DFT results

Crystal & Symmetry & Method & Spin polarisation at Fermi level [%] \\
\hline
Rh$_4$Cu$_3$ & I4/mmm, no. 139 & r²SCAN & 6 \\
Cu$_3$MoCl$_9$ & Cc, no. 9 & r²SCAN+rVV10 & 100 \\
Ni2FePdO6 & R3 & r²SCAN & -99 \\
Ni$_3$PdZn$_4$ & R$\bar{3}$m, no. 166 & r²SCAN & -12 \\
Ca$_2$Ni$_4$Ga$_3$Ge & P$\bar{4}$m2, no. 115 & r²SCAN & -9 \\
La$_3$MgAg$_2$ & P4/mmm, no. 123 & r²SCAN & -11 \\